AcBiCs2S4 (P2/m)
functional: r²SCAN+rVV10
zz component of the Bi electric-field-gradient tensor in its principal axis system: -2.81 ×10²¹ V/m²
quadrupole asymmetry parameter for bismuth: 0.99
magnitude of the Bi quadrupole coupling constant: 28.6 MHz
position of the highest-frequency peak in the bismuth NQR spectrum: 4.37 MHz
zz component of the Ac electric-field-gradient tensor in its principal axis system: 17.7 ×10²¹ V/m²
quadrupole asymmetry parameter for actinium: 0.37

monoclinic Fe<sub>3</sub>Rh<sub>2</sub>Ir<sub>4</sub> (C2/m, monoclinic)
functional: r²SCAN
zz component of the Rh electric-field-gradient tensor in its principal axis system: -1.59 ×10²¹ V/m²

tetragonal SrMgAsF (P4/nmm, tetragonal)
functional: r²SCAN
zz component of the F electric-field-gradient tensor in its principal axis system: -0.39 ×10²¹ V/m²
quadrupole asymmetry parameter for fluorine: 0.00

rhombohedral InIrSe<sub>3</sub> (R-3, rhombohedral)
functional: r²SCAN+rVV10
zz component of the Se electric-field-gradient tensor in its principal axis system: -7.25 ×10²¹ V/m²
quadrupole asymmetry parameter for selenium: 0.95

monoclinic Mo<sub>5</sub>Al (C2/m, monoclinic)
functional: r²SCAN
zz component of the Al electric-field-gradient tensor in its principal axis system: -0.62 ×10²¹ V/m²
quadrupole asymmetry parameter for aluminum: 0.66
magnitude of the Al quadrupole coupling constant: 2.20 MHz
position of the highest-frequency peak in the aluminum NQR spectrum: 0.614 MHz

tetragonal CaLa<sub>4</sub>Ag<sub>5</sub> (P4/mmm, tetragonal)
functional: r²SCAN
zz component of the Ca electric-field-gradient tensor in its principal axis system: 0.19 ×10²¹ V/m²
quadrupole asymmetry parameter for calcium: 0.00
magnitude of the Ca quadrupole coupling constant: 0.192 MHz
position of the highest-frequency peak in the calcium NQR spectrum: 0.041 MHz

cubic Ba<sub>4</sub>SrNb<sub>3</sub>O<sub>12</sub> (Im-3m, cubic)
functional: r²SCAN
zz component of the Ba electric-field-gradient tensor in its principal axis system: 4.27 ×10²¹ V/m²
quadrupole asymmetry parameter for barium: 0.00
magnitude of the Ba quadrupole coupling constant: 24.3 MHz
position of the highest-frequency peak in the barium NQR spectrum: 12.2 MHz
zz component of the Sr electric-field-gradient tensor in its principal axis system: 0.00 ×10²¹ V/m²
zz component of the Nb electric-field-gradient tensor in its principal axis system: -26.3 ×10²¹ V/m²

monoclinic InGeO<sub>3</sub> (C2/c, monoclinic)
functional: r²SCAN
zz component of the Ge electric-field-gradient tensor in its principal axis system: -9.55 ×10²¹ V/m²
quadrupole asymmetry parameter for germanium: 0.32
magnitude of the Ge quadrupole coupling constant: 45.3 MHz
position of the highest-frequency peak in the germanium NQR spectrum: 7.48 MHz

monoclinic Mg<sub>2</sub>Ti<sub>3</sub>O<sub>8</sub> (C2/m, monoclinic)
functional: r²SCAN
zz component of the Mg electric-field-gradient tensor in its principal axis system: 0.49 ×10²¹ V/m²
quadrupole asymmetry parameter for magnesium: 0.76
magnitude of the Mg quadrupole coupling constant: 2.34 MHz
position of the highest-frequency peak in the magnesium NQR spectrum: 0.645 MHz

hexagonal LaMg<sub>5</sub> (P6/mmm, hexagonal)
functional: r²SCAN
zz component of the La electric-field-gradient tensor in its principal axis system: -1.84 ×10²¹ V/m²
quadrupole asymmetry parameter for lanthanum: 0.00
magnitude of the La quadrupole coupling constant: 9.16 MHz
position of the highest-frequency peak in the lanthanum NQR spectrum: 1.96 MHz

tetragonal CsK<sub>2</sub>Cd<sub>2</sub>Cl<sub>7</sub> (I4/mmm, tetragonal)
functional: r²SCAN+rVV10
zz component of the Cs electric-field-gradient tensor in its principal axis system: 1.52 ×10²¹ V/m²
quadrupole asymmetry parameter for cesium: 0.00
magnitude of the Cs quadrupole coupling constant: 0.126 MHz
position of the highest-frequency peak in the cesium NQR spectrum: 0.027 MHz
zz component of the K electric-field-gradient tensor in its principal axis system: -1.08 ×10²¹ V/m²
quadrupole asymmetry parameter for potassium: 0.00

AgCl6InRb2 (R-3)
functional: r²SCAN+rVV10
zz component of the In electric-field-gradient tensor in its principal axis system: 0.55 ×10²¹ V/m²
quadrupole asymmetry parameter for indium: 0.00
magnitude of the In quadrupole coupling constant: 10.2 MHz
position of the highest-frequency peak in the indium NQR spectrum: 1.70 MHz
zz component of the Cl electric-field-gradient tensor in its principal axis system: 13.4 ×10²¹ V/m²
quadrupole asymmetry parameter for chlorine: 0.01